When GaAlAsSb (P3m1) is calculated with DFT (r2SCAN), the ΔE_f is -0.36 eV per atom.

When orthorhombic CsRb2VO4 (Pmn2_1) is calculated with DFT (r2SCAN), the ΔE_f is -2.31 eV per atom.

We ran DFT (r2SCAN) on Fe3Ni4Ga (I4/mmm) and found that its ΔE_f is -0.14 eV per atom.

We ran DFT (LDA) on 1T-ZrSe2 (P-3m1) and found that its ΔE_f is -1.35 eV per atom.

When bcc selenium hexafluoride is calculated with r2SCAN+rVV10, the ΔE_f is -1.78 eV per atom.

When monoclinic Hf5Ir (C2/m) is calculated with DFT (LDA), the ΔE_f is -0.33 eV per atom.

We ran DFT (r2SCAN) on tetragonal TaW2Al (P4/nmm) and found that its ΔE_f is -0.04 eV per atom.

When tetragonal Ru2Rh2NiAl5 (P4mm) is calculated with hybrid DFT (HSE06) (remark: doubtful: it includes the strain energy of another functional's geometry), the ΔE_f is -1.07 eV per atom.

When cubic TiRh2Zn (Fm-3m) is calculated with revTPSS, the ΔE_f is -0.79 eV per atom.

When Li2BaSnTe2Se2 (Fmm2) is calculated with PBEsol+SOC (remark: doubtful: it includes the strain energy of another functional's geometry), the ΔE_f is -1.02 eV per atom.

We ran PBEsol+SOC on rhombohedral In2Al2N3As (R3m) and found that its ΔE_f is -0.44 eV per atom.

When hexagonal DyCdGa (P-62m) is calculated with DFT (r2SCAN), the ΔE_f is -0.61 eV per atom.